{"formula": "orthorhombic KInSe", "sg": "Cmcm, No. 63", "xc": "r2SCAN+rVV10", "unit cell volume (12 atoms) [Å³]": 370.1}
{"formula": "Heusler HoCu2In", "xc": "DFT (PBEsol)", "volume of the unit cell (Z = 4) [Å³]": 279.2, "volume per atom [Å³]": 17.45}
{"formula": "monoclinic ordered Sc0.625Al0.375N", "sg": "Pm, No. 6", "xc": "DFT (PBE)", "unit-cell volume (16 atoms) [Å³]": 166.7, "volume per atom [Å³]": 10.42}
{"formula": "trigonal Pd2GaAl2", "sg": "P-3m1, No. 164", "xc": "HSE06 hybrid DFT", "conventional cell volume [Å³]": 80.02, "number of atoms in the cell": 5, "volume per atom [Å³]": 16.00}